First-principles data

CoSr2SbO6 (I4/m) by r²SCAN (remark: not the ground state; doubtful) -> conventional cell volume (20 atoms) 249.1 Å³
Li2GeO3 (P21/c) by PBEsol -> conventional cell volume (24 atoms) 265.4 Å³
RuV3 (Immm) by r²SCAN -> conventional cell volume 105.3 Å³, number of atoms in the cell 8
ScMn2Ga4 (I4/mmm) by PBEsol -> conventional cell volume 201.6 Å³, number of formula units Z 2